First-principles data

* AsKSn in P63mc, holes: HSE06+SOC highest power factor over relaxation time (300 K) 5.7 ×10¹⁰ W/(m K² s), highest power factor over relaxation time (600 K) 14 ×10¹⁰ W/(m K² s), highest power factor over relaxation time (900 K) 23 ×10¹⁰ W/(m K² s)
* AgAlF6Sr in P-31c, n-type conduction: r2SCAN+SOC highest power factor over relaxation time (300 K) 3.1 ×10¹⁰ W/(m K² s), highest power factor over relaxation time (900 K) 17 ×10¹⁰ W/(m K² s)
* F5ScZn in C2/c, n-type conduction: r2SCAN+SOC highest power factor over relaxation time (300 K) 3.3 ×10¹⁰ W/(m K² s), highest power factor over relaxation time (600 K) 7.6 ×10¹⁰ W/(m K² s), highest power factor over relaxation time (900 K) 11 ×10¹⁰ W/(m K² s)
* LiH3As2O7 in C2/m, electrons: HSE06+SOC highest power factor over relaxation time (300 K) 3.0 ×10¹⁰ W/(m K² s), highest power factor over relaxation time (600 K) 8.2 ×10¹⁰ W/(m K² s), highest power factor over relaxation time (900 K) 14 ×10¹⁰ W/(m K² s)
* Al2As3In in Cc, holes: r2SCAN+SOC highest power factor over relaxation time (300 K) 9.7 ×10¹⁰ W/(m K² s), highest power factor over relaxation time (600 K) 33 ×10¹⁰ W/(m K² s), highest power factor over relaxation time (900 K) 60 ×10¹⁰ W/(m K² s)
* C10H18O4Pb in P-1, holes: HSE06+SOC highest power factor over relaxation time (300 K) 6.8 ×10¹⁰ W/(m K² s), highest power factor over relaxation time (600 K) 9.4 ×10¹⁰ W/(m K² s), highest power factor over relaxation time (900 K) 9.7 ×10¹⁰ W/(m K² s)
* AsIrS4 in C2/m, n-type conduction: HSE06+SOC highest power factor over relaxation time (with a coefficient of at least 100 microvolt per K, 300 K) 2.9 ×10¹⁰ W/(m K² s), highest power factor over relaxation time (with a coefficient of at least 100 microvolt per K, 600 K) 7.9 ×10¹⁰ W/(m K² s), highest power factor over relaxation time (with a coefficient of at least 100 microvolt per K, 900 K) 26 ×10¹⁰ W/(m K² s)
* Lu2MoO6 in C2/c, n-type conduction: HSE06+SOC (remark: The electrons are so heavy that they may hop rather than move in bands, which the calculation assumes) highest power factor over relaxation time (300 K) 3.2 ×10¹⁰ W/(m K² s), highest power factor over relaxation time (600 K) 3.1 ×10¹⁰ W/(m K² s), highest power factor over relaxation time (900 K) 3.1 ×10¹⁰ W/(m K² s)
* BO4V in I-4, n-type conduction: HSE06+SOC highest power factor over relaxation time (300 K) 21 ×10¹⁰ W/(m K² s), highest power factor over relaxation time (600 K) 24 ×10¹⁰ W/(m K² s), highest power factor over relaxation time (900 K) 22 ×10¹⁰ W/(m K² s)
* B6O in R-3m, holes: HSE06+SOC highest power factor over relaxation time (300 K) 12 ×10¹⁰ W/(m K² s), highest power factor over relaxation time (600 K) 43 ×10¹⁰ W/(m K² s), highest power factor over relaxation time (900 K) 88 ×10¹⁰ W/(m K² s)
* sulvanite-type copper tantalum selenide in P-43m, n-type conduction: r2SCAN+SOC highest power factor over relaxation time (300 K) 15 ×10¹⁰ W/(m K² s), highest power factor over relaxation time (600 K) 31 ×10¹⁰ W/(m K² s), highest power factor over relaxation time (900 K) 37 ×10¹⁰ W/(m K² s)
* tantalum oxyphosphate in Pnma, holes: r2SCAN+SOC highest power factor over relaxation time (300 K) 16 ×10¹⁰ W/(m K² s), highest power factor over relaxation time (600 K) 22 ×10¹⁰ W/(m K² s), highest power factor over relaxation time (900 K) 25 ×10¹⁰ W/(m K² s)